[hybrid DFT (HSE06)] LuBr3 in R-3c: calculated band-gap energy = 5.0 eV